Computed values

- Bi1 La6 Sn1 in P4/mmm: r²SCAN formation enthalpy -0.58 eV/atom
- Au2 Ru1 Te3 in P63/mmc: r2SCAN+rVV10 calculated band gap E_g 0.00 eV
- AlIn3SbAs3 in Pm: GGA-PBEsol frequency of the lowest Γ-point optical mode (negative values denote imaginary frequencies) 26.03 cm^-1
- Cl2 Cr1 F2 Na2 in P-1: r2SCAN+U DOS effective mass m_d* of the conduction band 3.9 m₀, conduction-band effective DOS at room temperature 1.9e+20 per cm³, energy of the next same-spin conduction band above the lowest conduction band 1.01 eV, effective hole mass 7.1 m₀, hole DOS effective mass 14 m₀, VB effective density of states at room temperature 1.3e+21 per cm³
- In1 Sb1 Zr1 in P4/nmm: r2SCAN+rVV10 In quadrupolar coupling constant C_Q (absolute value) 141 MHz, max. NQR freq. (In) 23.6 MHz, V_zz(Sb) 8.69 ×10²¹ V/m², asymmetry parameter η of the Sb EFG tensor 0.00, Sb quadrupolar coupling constant C_Q (absolute value) 114 MHz, max. NQR freq. (Sb) 34.2 MHz
- C1 O1 S1 in R3m: TASK calculated minimum direct band gap 6.139 eV
- ordered Hf0.5Zr0.5AgGe2 in P4mm: r²SCAN N(E_F) including spin-orbit coupling 0.38 per eV per atom
- Ni8 P2 Zn1 in P-1: r²SCAN 3d orbital population per Ni atom (occupied states) 8.9, DOS-weighted average of E − E_F over occupied Ni 3d states -2.01 eV, 3d orbital population per Zn atom (occupied states) 10, DOS-weighted average of E − E_F over occupied Zn 3d states -7.18 eV, 3p orbital population per P atom (occupied states) 3.8, DOS-weighted average of E − E_F over occupied P 3p states -5.89 eV
- Au6 Zn5 Zr1 in Cmmm: r²SCAN Re ε_r at 633 nm wavelength -11, dielectric loss factor ε″ at 633 nm wavelength 24
- Ag2 Ba1 Cl8 Pu1 in P-1: r2SCAN+rVV10 formation enthalpy -1.81 eV/atom
- ordered Sb2Se1.5S1.5 in P21/m: r2SCAN+rVV10 root-mean-square displacement of Sb along one axis at 0 K 0.044 Å, root-mean-square displacement of Se along one axis at 0 K 0.046 Å, root-mean-square displacement of S along one axis at 0 K 0.057 Å
- Ru1 Ti3 in Immm: MACE-MPA-0 (machine-learned potential) frequency of the lowest Γ-point optical mode (negative values denote imaginary frequencies) 150.8 cm^-1
- Sc12Ni6Ag in Im-3: r²SCAN average Bader charge of Sc 1.25 e, average Bader charge of Ni -1.93 e, average Bader charge of Ag -2.57 e
- LuNi0.75Co0.25O3 in Pnma, randomly mixed alloy: r2SCAN+U mean atomic volume 10.2 Å³/atom
- ordered Ga0.25Sc0.25In0.5N in C2/m: r²SCAN frequency of the lowest Γ-point optical mode (negative values denote imaginary frequencies) 90.18 cm^-1
- InP(110)/GaAs(110) stack: r2SCAN+rVV10 barrier height for holes going from InP to GaAs -0.30 eV
- V2CoB2 in P4/mbm: r²SCAN reflectivity (450 nm) 52 %, reflectivity (550 nm) 52 %, reflectivity (633 nm) 55 %, reflectivity (650 nm) 56 %
- La1 Na3 Se6 Sm2 in C2/m: r2SCAN+rVV10 electron effective mass m_e* along the b direction 0.49 m₀, electron effective mass at 5° from the a axis 0.50 m₀, effective mass of electrons at an angle of 5° to the normal of the ab plane 0.62 m₀
- Ca2Rh5B2Sb in P4/mbm: r²SCAN orbital-resolved DOS at E_F for Ca 3d (eV⁻¹ per Ca atom) 0.11, orbital-resolved DOS at E_F for Rh 4d (eV⁻¹ per Rh atom) 0.61, orbital-resolved DOS at E_F for B 2p (eV⁻¹ per B atom) 0.20, orbital-resolved DOS at E_F for Sb 5s (eV⁻¹ per Sb atom) 0.13, orbital-resolved DOS at E_F for Sb 5p (eV⁻¹ per Sb atom) 0.32
- Zr2Ru5ZnB2 in P4/mbm: r²SCAN wavelength of the reflectance dip 550 nm, minimum reflectance of the dip 46 %
- Ba2 Rh2 Si1 in C2/c: r²SCAN V_zz(Ba) -15.6 ×10²¹ V/m², asymmetry parameter η of the Ba EFG tensor 0.66, Ba quadrupolar coupling constant C_Q (absolute value) 89.2 MHz, max. NQR freq. (Ba) 47.7 MHz, V_zz(Rh) 7.20 ×10²¹ V/m², asymmetry parameter η of the Rh EFG tensor 0.81
- Cl3 Er1 Y1 in C2/m: HSE (remark: 4f levels left out) calculated E_g^dir 1.38 eV
- Cu(111)/diamond-structured C(110) interface: r2SCAN+rVV10 (remark: this method failed its lab check) ideal work of separation 3.27 J/m², interfacial work of adhesion (bounded above by 2γ of the metal) 3.27 J/m², Young contact angle θ_Y 40 ° [lab value: Cu on C (diamond): work of adhesion = 0.2 J/m² (single crystal, liquid metal, approximate value)]
- Ca5 Sn3 in I4/mcm: r²SCAN orbital-resolved DOS at E_F for Ca 3d (eV⁻¹ per Ca atom) 0.17, orbital-resolved DOS at E_F for Sn 5s (eV⁻¹ per Sn atom) 0.002, orbital-resolved DOS at E_F for Sn 5p (eV⁻¹ per Sn atom) 0.33